Computed values

[r2SCAN] L12-ordered CoPt3: energy above the convex hull = 0.0 meV atom⁻¹, E_coh per atom = 5.58 eV atom⁻¹, Fermi-level density of states = 0.79 per eV per atom, γ_band = 7.48 mJ/(mol K²), mass per unit volume = 18.44 g/cm3, formation energy per atom including spin-orbit coupling = -0.119 eV atom⁻¹